1. titanium ruthenium antimonide Ti$_{2}$Ru$_{3}$Sb$_{2}$ [R3m]: HSE computed VBM–CBM gap 1.1 eV
2. strontium manganese arsenide Sr$_{2}$MnAs$_{2}$ [Ibam], at 600 K: r2SCAN+rVV10 lattice contribution to the thermal conductivity 1.4 W/(m K), isotopically pure lattice thermal conductivity 1.4 W/(m K), lattice thermal conductivity κ$_{L}$ for 100 nm grains 1.2 W/(m K), phonon thermal diffusivity 0.94 mm²/s, C$_{V}$/V 1.52 MJ/(m³ K), mode-heat-capacity-weighted average anharmonic linewidth as a percentage of frequency 3.4
3. La$_{2}$Cu$_{3}$In intermetallic [Fmmm]: r²SCAN energy width ΔE of the hyperbolic window 0.00 eV, mean interband ε″ (800–2500 nm) 43
4. rutile-type CaCl$_{2}$: r²SCAN ρ$_{calc}$ 2.16 g/cm³, energy relative to the most stable decomposition products -251 meV atom⁻¹, cohesive energy per atom 4.30 eV atom⁻¹; vs experiment: CaCl2 (Pnnm): cohesive energy 296.2 kcal/mol (298 K); CaCl2 (hydrophilite, Pnnm): density 2.152 g/cm³ (given as specific gravity)
5. ZrCoRhIn intermetallic [F$\bar{4}$3m]: r2SCAN + SOC orbital contribution to the Co magnetic moment with spins oriented along the c axis 0.054 Bohr magnetons, orbital magnetic moment of cobalt with spins along the a axis 0.054 Bohr magnetons
6. Sc$_{3}$NiPt$_{2}$ intermetallic [P$\bar{3}$m1]: r²SCAN Sc 3d partial density of states at the Fermi level per eV per Sc atom 0.50, Ni 3d partial density of states at the Fermi level per eV per Ni atom 0.53, Pt 5d partial density of states at the Fermi level per eV per Pt atom 0.23
7. scandium germanide Sc$_{3}$Ge$_{4}$ [Cmcm], neutral native Ge interstitial (Ge$_{\mathrm{i}}$), 42-atom cell: HSE density of electronic states g(E) within roughly 0.4 eV on either side of the Fermi level 0.283 states/eV per atom
8. Al$_{5}$P$_{3}$S$_{3}$ [Pmm2]: r²SCAN effective e$_{33}$ along the optimum direction 0.22 C/m², highest longitudinal piezoelectric charge constant d 2.9 pC/N, largest shear piezoelectric modulus d 7.0 pC/N, hydrostatic piezoelectric strain coefficient (magnitude) 0.3 pC/N, longitudinal g$_{max}$ 41.2 mV m/N, highest thickness coupling coefficient k_t² 0.6 %